[DFT (r2SCAN)] LaCr4Al8 (No. 139): mean phonon frequency (La) = 119 cm-1, mean phonon frequency (Cr) = 206 cm-1, mean phonon frequency (Al) = 252 cm-1
[PBEsol+U] Lu3Co2Zn (No. 123): magnetic moment = 0.09 μB/atom
[r2SCAN+rVV10] Fr3NaCl4 (No. 38): volume = 37.5 Å³/atom
[DFT (r2SCAN)] KEr(NH2)4 (No. 15) (remark: 4f levels left out): calculated least direct gap = 3.34 eV
[hybrid DFT (HSE06)] Ba2Sr2TiGeS8 (No. 6): mean distance from the Ti site to its 4 nearest neighbours = 2.237 Å
[DFT (r2SCAN)] TaNb4Pt (No. 11): colour CIELAB (L*) = 84, colour CIELAB (a*) = 0.00, colour CIELAB (b*) = 6, colour CIELAB (C*) = 6
[r2SCAN+rVV10] Ag2CuSnSe4 (No. 82): nearest neighbours (Cu–Se) = 2.37 Å, nearest neighbours (Sn–Se) = 2.57 Å, nearest neighbours (Ag–Se) = 2.61 Å
[r2SCAN+rVV10] a-Te-Ge-As (29 at.% Ge and 22 at.% As, balance Te) (remark: a learned potential made the glass; this method failed its lab check; its conductivities tend to be low): Allen-Feldman thermal conductivity (600 K) = 0.143 W/(m K)